First-principles data

| Formula | Space group | Method | Result |
|---|---|---|---|
| BaSrO2 | P4/mmm, No. 123 | r2SCAN meta-GGA | unit cell volume 77.52 Å³; number of formula units Z 1 |
| FrKAgAuTe2 | P3m1, No. 156 | r2SCAN meta-GGA | unit cell volume 210.0 Å³; number of formula units Z 1; volume per atom 34.99 Å³ |
| BaTa2Se3S3 | Cm | DFT (PBEsol) | unit cell volume 492.2 Å³; number of formula units Z 2 |
| K2NaSb | P63/mmc, No. 194 | DFT (PBE) | unit cell volume (8 atoms) 308.1 Å³ |
| Nb13Co11Ge12 | Pm | r2SCAN meta-GGA | unit cell volume 515.2 Å³; number of atoms in the cell 36 |
| thorium monosilicide (ThSi) | Pnma, No. 62 | revTPSS | unit cell volume 189.9 Å³; number of atoms in the cell 8 |
| NbMo3S7Se | Pm | rev-vdW-DF2 | unit cell volume (Z = 1) 221.0 Å³ |
| SrZrNi2 | P4/mmm, No. 123 | HSE06 hybrid DFT | unit cell volume 79.05 Å³; number of formula units Z 1 |
| Ti3ZnAl2 | Cmmm | r2SCAN meta-GGA | unit cell volume 189.0 Å³; number of formula units Z 2; volume per atom 15.75 Å³ |
| alpha-quartz silicon(IV) oxide | - | mBEEF | unit cell volume (9 atoms) 117.0 Å³ |
| CuPbSb | P213, No. 198 | PBEsol+D3(BJ) | unit cell volume (12 atoms) 262.3 Å³; volume per atom 21.86 Å³ |
| Ba3CaGe2O8 | P-3m1, No. 164 | r2SCAN meta-GGA | unit cell volume (14 atoms) 226.2 Å³ |
| Ge3As4 | I-43d, No. 220 | SevenNet-0 (machine-learned potential) | unit cell volume 641.4 Å³; number of formula units Z 4 |
| Nb2TiSiC4 | P3m1, No. 156 | SevenNet-l3i5 (machine-learned potential) | unit cell volume (8 atoms) 103.7 Å³ |
| Sc2GeS5 | Cmmm, No. 65 | r²SCAN+rVV10 | unit cell volume (64 atoms) 1388 Å³ |
| TaCuAl2 | P4/mmm, No. 123 | DFT (PBEsol) | unit cell volume (4 atoms) 58.30 Å³ |